Calculations on KErS2 (space group R-3m) with r2SCAN+rVV10 yield a mean phonon frequency (K) of 133 cm-1, a mean phonon frequency (Er) of 107 cm-1 and a mean phonon frequency (S) of 230 cm-1. With r2SCAN+rVV10, we obtain for BaSrVS4 (space group P2_1/m) a mean phonon frequency (Ba) of 79 cm-1, a mean phonon frequency (Sr) of 102 cm-1, a mean phonon frequency (V) of 279 cm-1 and a mean phonon frequency (S) of 208 cm-1. With r2SCAN+rVV10, we obtain for Ba2InGaSe5 (space group Cmc2_1) a mean phonon frequency (Ba) of 88 cm-1, a mean phonon frequency (In) of 107 cm-1, a mean phonon frequency (Ga) of 168 cm-1 and a mean phonon frequency (Se) of 129 cm-1. Calculations on AlIrBr6 (space group C2) with r2SCAN+rVV10 yield a mean phonon frequency (Al) of 279 cm-1, a mean phonon frequency (Ir) of 151 cm-1 and a mean phonon frequency (Br) of 138 cm-1. With r2SCAN+rVV10, we obtain for Ca2AuBi (space group Fm-3m) a mean phonon frequency of 101 cm-1, a Debye temperature of the mean phonon frequency of 193 K, a widest phonon gap of 28 cm-1, a zero point energy of 18.7 meV/atom and an isochoric specific heat at 298 K of 0.200 J/(g K). Calculations on SrBe3O4 (space group P-62c) with DFT-r2SCAN yield a mean phonon frequency (Sr) of 138 cm-1, a mean phonon frequency (Be) of 709 cm-1 and a mean phonon frequency (O) of 486 cm-1. With DFT-r2SCAN, we obtain for Ba(N3)Cl (space group P2_1/m) a mean phonon frequency (Ba) of 90 cm-1, a mean phonon frequency (N) of 632 cm-1 and a mean phonon frequency (Cl) of 150 cm-1. With DFT-r2SCAN, we obtain for Mg3MoN4 (space group Pmn2_1) a mean phonon frequency (Mg) of 317 cm-1, a mean phonon frequency (Mo) of 288 cm-1 and a mean phonon frequency (N) of 542 cm-1. Calculations on Ba2NiRuO6 (space group R-3m) with r2SCAN+U yield a mean phonon frequency of 286 cm-1, a Debye temperature of the mean phonon frequency of 549 K, a widest phonon gap of 69 cm-1, a zero point energy of 53.2 meV/atom and an isochoric specific heat at 298 K of 0.390 J/(g K). Calculations on KNaGdTaO5 (space group P4/nmm) with DFT-r2SCAN yield a mean phonon frequency (K) of 110 cm-1, a mean phonon frequency (Na) of 242 cm-1, a mean phonon frequency (Gd) of 124 cm-1, a mean phonon frequency (Ta) of 191 cm-1 and a mean phonon frequency (O) of 420 cm-1. Calculations on V5Si3 (space group I4/mcm) with DFT-r2SCAN yield a mean phonon frequency (V) of 247 cm-1 and a mean phonon frequency (Si) of 349 cm-1. Calculations on ordered ZnSe0.5S0.5 (space group P3m1) with DFT-r2SCAN yield a mean phonon frequency (Zn) of 148 cm-1, a mean phonon frequency (Se) of 167 cm-1 and a mean phonon frequency (S) of 264 cm-1. With r2SCAN+rVV10, we obtain for Rb2PrCl5 (space group Pnma) a mean phonon frequency (Rb) of 78 cm-1, a mean phonon frequency (Pr) of 115 cm-1 and a mean phonon frequency (Cl) of 152 cm-1. With DFT-r2SCAN, we obtain for orthorhombic WB a mean phonon frequency (W) of 156 cm-1 and a mean phonon frequency (B) of 574 cm-1. With r2SCAN+rVV10, we obtain for ordered Hg0.75Cd0.25Te (space group P-43m) a mean phonon frequency of 88 cm-1, a Debye temperature of the mean phonon frequency of 168 K, a widest phonon gap of 19 cm-1, a zero point energy of 16.3 meV/atom and an isochoric specific heat at 298 K of 0.160 J/(g K). Calculations on Sr8N4S (space group F-43m) with r2SCAN+rVV10 yield a mean phonon frequency (Sr) of 122 cm-1, a mean phonon frequency (N) of 300 cm-1 and a mean phonon frequency (S) of 201 cm-1. With DFT-r2SCAN, we obtain for orthorhombic KSCN a mean phonon frequency (K) of 103 cm-1, a mean phonon frequency (C) of 747 cm-1, a mean phonon frequency (N) of 514 cm-1 and a mean phonon frequency (S) of 219 cm-1. With DFT-r2SCAN, we obtain for Co6GaAl5 (space group Cmmm) a mean phonon frequency (Co) of 227 cm-1, a mean phonon frequency (Ga) of 202 cm-1 and a mean phonon frequency (Al) of 331 cm-1. Calculations on Zn2MoO4(TeO3) (space group P21) with DFT-r2SCAN yield a mean phonon frequency (Zn) of 173 cm-1, a mean phonon frequency (Mo) of 292 cm-1, a mean phonon frequency (Te) of 181 cm-1 and a mean phonon frequency (O) of 431 cm-1. With r2SCAN+U, we obtain for Sr2CoUO6 (space group P2_1/c) a mean phonon frequency (Sr) of 129 cm-1, a mean phonon frequency (Co) of 196 cm-1, a mean phonon frequency (U) of 173 cm-1 and a mean phonon frequency (O) of 361 cm-1. Calculations on MgCrSe2 (space group P4/mmm) with DFT-r2SCAN yield a mean phonon frequency (Mg) of 214 cm-1, a mean phonon frequency (Cr) of 154 cm-1 and a mean phonon frequency (Se) of 130 cm-1. With DFT-r2SCAN, we obtain for CuRuF6 (space group P-1) a mean phonon frequency (Cu) of 200 cm-1, a mean phonon frequency (Ru) of 271 cm-1 and a mean phonon frequency (F) of 316 cm-1. Calculations on CaPdF6 (space group P-31c) with DFT-r2SCAN yield a mean phonon frequency (Ca) of 215 cm-1, a mean phonon frequency (Pd) of 279 cm-1 and a mean phonon frequency (F) of 312 cm-1. Calculations on LiCaVF6 (space group P312) with r2SCAN+U yield a mean phonon frequency (Li) of 346 cm-1, a mean phonon frequency (Ca) of 223 cm-1, a mean phonon frequency (V) of 327 cm-1 and a mean phonon frequency (F) of 281 cm-1. With r2SCAN+rVV10, we obtain for BaSr5Te6 (space group C2/m) a mean phonon frequency (Ba) of 89 cm-1, a mean phonon frequency (Sr) of 104 cm-1 and a mean phonon frequency (Te) of 88 cm-1. Calculations on NaSbF4 (space group P2_1/c) with r2SCAN+rVV10 yield a mean phonon frequency (Na) of 189 cm-1, a mean phonon frequency (Sb) of 159 cm-1 and a mean phonon frequency (F) of 273 cm-1. With r2SCAN+rVV10, we obtain for Mn2Ga2Se5 (space group P-3m1) a mean phonon frequency (Mn) of 136 cm-1, a mean phonon frequency (Ga) of 172 cm-1 and a mean phonon frequency (Se) of 142 cm-1. Calculations on Ca2ZrO4 (space group Pbam) with DFT-r2SCAN yield a mean phonon frequency (Ca) of 236 cm-1, a mean phonon frequency (Zr) of 219 cm-1 and a mean phonon frequency (O) of 402 cm-1. With DFT-r2SCAN, we obtain for ordered Ba1.5Sr0.5CaWO6 (space group P1) a mean phonon frequency (Ba) of 98 cm-1, a mean phonon frequency (Sr) of 103 cm-1, a mean phonon frequency (Ca) of 264 cm-1, a mean phonon frequency (W) of 190 cm-1 and a mean phonon frequency (O) of 391 cm-1. With DFT-r2SCAN, we obtain for TcBe22 (space group Fd-3m) a mean phonon frequency (Tc) of 215 cm-1 and a mean phonon frequency (Be) of 507 cm-1. Calculations on GaCr4Se8 (space group F-43m) with DFT-r2SCAN yield a mean phonon frequency (Ga) of 169 cm-1, a mean phonon frequency (Cr) of 200 cm-1 and a mean phonon frequency (Se) of 149 cm-1. Calculations on monoclinic K2TeBr6 (space group P2_1/c) with r2SCAN+rVV10 yield a mean phonon frequency (K) of 93 cm-1, a mean phonon frequency (Te) of 138 cm-1 and a mean phonon frequency (Br) of 89 cm-1.